Crystal  Space group  Case  Method  Remark  Work function [eV]  experiment
TaNbC2(1 1 0)  P4/mmm, No. 123  d_slab = 6.7 Å  GGA-PBE  -  3.59  -
MgZrAl2  P4/mmm  (111) surface  r²SCAN  -  4.26  -
delafossite CoPtO2(11-20)  -  d_slab = 7.1 Å  GGA-PBE  -  4.63  -
NiFeB2  -  (010) thin film, roughly 9 angstroms thick, using the ordered phase's crystallographic axes, outermost iron atoms replaced by palladium  GGA-PBE  -  5.11  -
Mo4W(1 0 0)  C2/m, No. 12  d_slab = 19.4 Å  GGA-PBE  -  4.15  -
Ti2Te2P  -  ultrathin sheet  rev-vdW-DF2  -  5.13  -
Pd4Ba5As4(0 1 0)  Immm, No. 71  -  r²SCAN  -  1.75  -
PtPd2Rb2(0001)  P-3m1, No. 164  -  r²SCAN  -  2.11  -
Re2S3Se  -  ultrathin sheet  GGA-PBE  doubtful  4.17  -
rock-salt NbC(0 0 1)  Fm-3m, No. 225  d_slab = 11.2 Å  GGA-PBEsol  -  3.80  NbC (Fm-3m): work function 4.02 eV (298 K)
PtTiSiGe(1 0 0)  Pmn21, No. 31  d_slab = 5.4 Å  GGA-PBE  -  4.51  -
NbTa2C3(10-11)  P-62m, No. 189  d_slab = 7.5 Å  r²SCAN  -  4.81  -